First-principles data

Q: What does DFT (r2SCAN) give for trigonal Nd₂ONCl (P3m1, No. 156)?
A: The electrons per atom (filled shells, Cl 3p) is 5.5 and the band centre from the valence band top (filled shells, Cl 3p) is -4.07 eV.

Q: What does DFT (r2SCAN) give for triclinic CsGd(CO₃)₂ (P1̄, No. 2)?
A: The electrons per atom (filled shells, C 2p) is 1.4, the band centre from the valence band top (filled shells, C 2p) is -5.70 eV, the electrons per atom (filled shells, O 2p) is 4.7 and the band centre from the valence band top (filled shells, O 2p) is -2.83 eV.

Q: What does DFT (r2SCAN) give for monoclinic Pt₃SnSb₅ (P2/m, No. 10)?
A: The electrons per atom (filled shells, Pt 5d) is 9.0, the band centre from the Fermi level (filled shells, Pt 5d) is -4.08 eV, the electrons per atom (filled shells, Sn 5s) is 1.6, the band centre from the Fermi level (filled shells, Sn 5s) is -7.20 eV, the electrons per atom (filled shells, Sn 5p) is 2.5 and the band centre from the Fermi level (filled shells, Sn 5p) is -3.12 eV.

Task: estimate the DFT (r2SCAN) result for monoclinic SrCuIn (C2/m, No. 12).
Answer: electrons per atom (filled shells, Cu 3d) 9.8, band centre from the Fermi level (filled shells, Cu 3d) -2.89 eV, electrons per atom (filled shells, In 5s) 1.5, band centre from the Fermi level (filled shells, In 5s) -5.24 eV, electrons per atom (filled shells, In 5p) 2.7 and band centre from the Fermi level (filled shells, In 5p) -2.07 eV

Task: estimate the DFT (r2SCAN) result for tetragonal Mg₄PdSn₃ (P4/mmm, No. 123).
Answer: electrons per atom (filled shells, Pd 4d) 9.7, band centre from the Fermi level (filled shells, Pd 4d) -3.23 eV, electrons per atom (filled shells, Sn 5s) 1.7, band centre from the Fermi level (filled shells, Sn 5s) -7.19 eV, electrons per atom (filled shells, Sn 5p) 3.3 and band centre from the Fermi level (filled shells, Sn 5p) -3.11 eV

Q: What does DFT (r2SCAN) give for monoclinic Ca₂Ir₂Ga₃Sn (Cm, No. 8)?
A: The electrons per atom (filled shells, Sn 5s) is 1.4, the band centre from the Fermi level (filled shells, Sn 5s) is -7.66 eV, the electrons per atom (filled shells, Sn 5p) is 2.9 and the band centre from the Fermi level (filled shells, Sn 5p) is -3.20 eV.

Task: estimate the DFT (r2SCAN) result for tetragonal YNi₂GaSi (P4/nmm, No. 129).
Answer: electrons per atom (filled shells, Y 4d) 2.1, band centre from the Fermi level (filled shells, Y 4d) -2.68 eV, electrons per atom (filled shells, Ni 3d) 8.9, band centre from the Fermi level (filled shells, Ni 3d) -2.14 eV, electrons per atom (filled shells, Ga 4s) 1.1 and band centre from the Fermi level (filled shells, Ga 4s) -6.76 eV

Q: What does DFT (r2SCAN) give for monoclinic AuSbOS (P2₁, No. 4)?
A: The electrons per atom (filled shells, Au 5d) is 9.6, the band centre from the valence band top (filled shells, Au 5d) is -2.72 eV, the electrons per atom (filled shells, Sb 5s) is 1.6, the band centre from the valence band top (filled shells, Sb 5s) is -7.12 eV, the electrons per atom (filled shells, Sb 5p) is 1.7 and the band centre from the valence band top (filled shells, Sb 5p) is -3.59 eV.

Task: estimate the r2SCAN+U result for FePaF6 (Immm).
Answer: electrons per atom (filled shells, F 2p) 5.5 and band centre from the valence band top (filled shells, F 2p) -6.67 eV

Task: estimate the r2SCAN+U+rVV10 result for monoclinic TlCuMnCl₆ (C2, No. 5).
Answer: electrons per atom (filled shells, Tl 6s) 1.9, band centre from the valence band top (filled shells, Tl 6s) -3.08 eV, electrons per atom (filled shells, Tl 6p) 0.7, electrons per atom (filled shells, Cu 3d) 9.3, band centre from the valence band top (filled shells, Cu 3d) -3.82 eV and electrons per atom (filled shells, Mn 3d) 5.1

Task: estimate the DFT (r2SCAN) result for cubic Ta₆IrSn (Pm3̄, No. 200).
Answer: electrons per atom (filled shells, Sn 5p) 2.9 and band centre from the Fermi level (filled shells, Sn 5p) -4.17 eV

Task: estimate the DFT (r2SCAN) result for rhombohedral MgPd₆Al₈ (R3̄, No. 148).
Answer: electrons per atom (filled shells, Pd 4d) 9.4, band centre from the Fermi level (filled shells, Pd 4d) -4.10 eV, electrons per atom (filled shells, Al 3p) 2.2 and band centre from the Fermi level (filled shells, Al 3p) -3.50 eV

Q: What does DFT (r2SCAN) give for tetragonal Sc₃Mg₂Ru (P4/mmm, No. 123)?
A: The electrons per atom (filled shells, Sc 3d) is 2.0, the band centre from the Fermi level (filled shells, Sc 3d) is -1.46 eV, the electrons per atom (filled shells, Ru 4d) is 7.5 and the band centre from the Fermi level (filled shells, Ru 4d) is -2.22 eV.

Q: What does DFT (r2SCAN) give for Ti8CrBi2 (Immm)?
A: The electrons per atom (filled shells, Ti 3d) is 3.0, the band centre from the Fermi level (filled shells, Ti 3d) is -1.46 eV, the electrons per atom (filled shells, Cr 3d) is 5.3, the band centre from the Fermi level (filled shells, Cr 3d) is -1.75 eV, the electrons per atom (filled shells, Bi 6s) is 1.6 and the band centre from the Fermi level (filled shells, Bi 6s) is -12.22 eV.

Task: estimate the DFT (r2SCAN) result for monoclinic Sr₂AcTaO₆ (P2₁/c, No. 14).
Answer: electrons per atom (filled shells, Ac 6d) 1.2, band centre from the valence band top (filled shells, Ac 6d) -2.24 eV, electrons per atom (filled shells, Ac 5f) 0.5, band centre from the valence band top (filled shells, Ac 5f) -1.60 eV, electrons per atom (filled shells, Ta 5d) 2.4 and band centre from the valence band top (filled shells, Ta 5d) -3.13 eV

Task: estimate the DFT (r2SCAN) result for monoclinic YRh₃As₂ (C2/m, No. 12).
Answer: electrons per atom (filled shells, Y 4d) 2.1, band centre from the Fermi level (filled shells, Y 4d) -3.03 eV, electrons per atom (filled shells, Rh 4d) 8.2, band centre from the Fermi level (filled shells, Rh 4d) -2.86 eV, electrons per atom (filled shells, As 4s) 1.5 and band centre from the Fermi level (filled shells, As 4s) -12.46 eV